With r2SCAN, we obtain for LaNiGe3 [I4mm] a shear modulus of 51 GPa and a Young's modulus of 131 GPa.

Calculations on La8ZnSi2 [C2/m] with r2SCAN yield a shear modulus of 10.9 GPa, a Young's modulus of 29.8 GPa, a Poisson ratio of 0.36, a density of 6.21 g/cm³, a hydrostatic bulk modulus of 35.3 GPa and a universal anisotropy index of 9.8.

With r²SCAN+rVV10, we obtain for TlSbP2S6 [P21] a shear modulus of 11 GPa and a Young's modulus of 28 GPa.

Calculations on Ca2Pt6P [C2/m] with r2SCAN yield a shear modulus of 50.5 GPa, a Young's modulus of 137 GPa, a Poisson ratio of 0.36, a density of 13.6 g/cm³, a hydrostatic bulk modulus of 159 GPa and a universal anisotropy index of 0.84.